Calculated properties

EAM (force field) gives CuAg2Co [R3m, no. 160] a unit cell volume (hexagonal axes) of 174.9 Å³ and a number of formula units Z of 3.
PBEsol gives B8N7P [Pm, no. 6] a unit cell volume of 104.7 Å³ and a number of formula units Z of 1.
r2SCAN gives Bi2NiRb2 [Cmcm, no. 63] a cell volume of 722.0 Å³, a number of formula units Z of 4 and a volume per atom of 36.10 Å³.
r2SCAN predicts that BaSrYSbO6 [P222] has a cell volume V (40 atoms) of 583.2 Å³ and a volume per atom of 14.58 Å³.
r2SCAN predicts that PbCa2 [Pnma, no. 62] has a conventional cell volume (Z = 4) of 391.3 Å³.
vdW-DF2 predicts that AlTa4C3 [P63/mmc, no. 194] has a unit cell volume of 216.8 Å³, a number of atoms in the cell of 16 and a volume per atom of 13.55 Å³.
HSE06 predicts that AlInSb2 [I-42d, no. 122] has a volume of the unit cell of 511.8 Å³ and a number of formula units Z of 4.
PBE predicts that CsCl-type TlMg has a conventional cell volume (Z = 1) of 51.94 Å³.